DFT results

## AlB5N6 (P31m, trigonal)
DFT-PBE results
unit-cell volume: 79.71 Å³
number of atoms in the cell: 12
volume per atom: 6.643 Å³

## vacancy-ordered double perovskite Rb2TeBr6 (Fm-3m, cubic)
AM05 results
unit-cell volume (Z = 4): 1338 Å³